Experimentally, Ti2La2O7 (P21) has an optical gap of 4.0 eV. When monoclinic Ti₂La₂O₇ (space group P2₁, monoclinic) (structure relaxed at the r²SCAN level) is calculated with HSE06 with spin-orbit coupling, the computed band gap is 4.48 eV.